Computed values

rhombohedral RbAgCd4As2 [R-3m]; DFT-PBEsol; resistivity ρ at 300 K: 11.9 μΩ cm
LaNi2P2 [I4/mmm], on the lattice of CaNi2P2; DFT-r2SCAN; DOS near E_F (about ±0.2 eV): 0.331 states/eV per atom; unscreened plasma energy averaged over polarisation directions: 4.190 eV; intraband plasma frequency ω_p (E ∥ ab): 3.953 eV; free-carrier plasma energy in the c direction: 4.626 eV; directionally averaged resistivity–mean free path product: 14.86 10⁻¹⁶ Ω m²; basal-plane resistivity scaling figure of merit (ρ_0λ): 16.73 10⁻¹⁶ Ω m²
trigonal Mg3Pd2AuH3 [P-3m1]; DFT-r2SCAN; computed E_g: 0.00 eV
monoclinic Sr(OH)2·H2O [Pc]; r2SCAN+rVV10; total magnetic moment per atom: 0.00 Bohr magnetons per atom